| Crystal | Symmetry | Functional | Volume of the unit cell (72 atoms) [Å³] |
|---|---|---|---|
| Pd₄Nd₈CaBa₃O₂₀ | Pnc2 | DFT (r2SCAN) | 1076 |